When AlCdPTe (R3m) is calculated with HSE12, the volume of the conventional unit cell (hexagonal axes, 12 atoms) is 317.5 Å³.
When HgMgTeSe (Pmm2) is calculated with MS0, the volume of the conventional unit cell is 123.2 Å³ and the number of formula units Z is 1.
We ran MACE-MPA-0 (machine-learned potential) on CoNb (Pnma) and found that its volume of the conventional unit cell (16 atoms) is 230.2 Å³.
We ran DFT-r2SCAN on TiMn2AlC2 (P63/mmc) and found that its volume of the conventional unit cell (Z = 2) is 131.3 Å³.
When ZnSn$_4$Te$_5$ (I4/mmm) is calculated with DFT-PBEsol, the volume of the conventional unit cell (20 atoms) is 589.5 Å³.
When antiperovskite Fe3RhN (Pm-3m) is calculated with DFT-PBEsol, the volume of the conventional unit cell (Z = 1) is 53.81 Å³.
When WMoPtNi (Pmmm) is calculated with SCAN, the volume of the conventional unit cell is 55.59 Å³, the number of atoms in the cell is 4 and the volume per atom is 13.90 Å³.
When Zr$_2$HfC$_3$ (I4/mmm) is calculated with DFT-r2SCAN, the volume of the conventional unit cell is 154.6 Å³ and the number of formula units Z is 2.
We ran DFT-PBEsol on Bi$_3$InTl$_2$ (P4/mmm) and found that its volume of the conventional unit cell is 175.7 Å³, its number of atoms in the cell is 6 and its volume per atom is 29.29 Å³.
When Rb2CaBeF6 (Fm-3m) is calculated with r²SCAN+rVV10, the volume of the conventional unit cell is 532.8 Å³ and the number of atoms in the cell is 40.
When Sn$_8$GeSi$_7$ (P$\bar{4}$) is calculated with PET-OMat-S (machine-learned potential), the volume of the conventional unit cell is 446.1 Å³ and the number of formula units Z is 1.
We ran SCAN on PtNiPd$_2$Ge$_4$ (Pm) and found that its volume of the conventional unit cell is 121.6 Å³, its number of atoms in the cell is 8 and its volume per atom is 15.19 Å³.
We ran DFT-PBEsol on Ta$_3$CN$_2$ (R32) and found that its volume of the conventional unit cell (hexagonal axes, 18 atoms) is 195.2 Å³.
When PdNiCo$_3$Fe$_5$ (Cm) is calculated with MACE-MPA-0 (machine-learned potential), the volume of the conventional unit cell is 243.7 Å³ and the number of formula units Z is 2.
When ordered Cs$_{0.5}$K$_{1.5}$AuBi (Pm) is calculated with DFT-PBEsol, the volume of the conventional unit cell (8 atoms) is 291.9 Å³.
We ran DFT-PBEsol on AgYSrTe$_3$ (Cmcm) and found that its volume of the conventional unit cell is 709.0 Å³, its number of atoms in the cell is 24 and its volume per atom is 29.54 Å³.
We ran r²SCAN-L on rock-salt magnesium telluride and found that its volume of the conventional unit cell is 207.5 Å³, its number of atoms in the cell is 8 and its volume per atom is 25.94 Å³.
We ran rev-vdW-DF2 on BAs (P-6m2) and found that its volume of the conventional unit cell (4 atoms) is 73.41 Å³.
When Zn$_2$HgBeMg$_2$Te$_6$ (C2) is calculated with SCAN+rVV10, the volume of the conventional unit cell (Z = 2) is 706.8 Å³.
We ran DFT-PBEsol on AgTiZr (Cm) and found that its volume of the conventional unit cell (Z = 2) is 111.1 Å³.
We ran r²SCAN+rVV10 on GaPtTe$_4$ (C2/m) and found that its volume of the conventional unit cell (Z = 2) is 310.2 Å³.
We ran vdW-DF3-opt2 on AsS2 (Pa-3) and found that its volume of the conventional unit cell (12 atoms) is 234.9 Å³.
When Co$_2$Mg$_2$Si (P4/mbm) is calculated with DFT-r2SCAN, the volume of the conventional unit cell (10 atoms) is 139.9 Å³.
When ZnCd$_2$S$_3$ (Cc) is calculated with Stillinger-Weber (force field), the volume of the conventional unit cell (24 atoms) is 553.2 Å³ and the volume per atom is 23.05 Å³.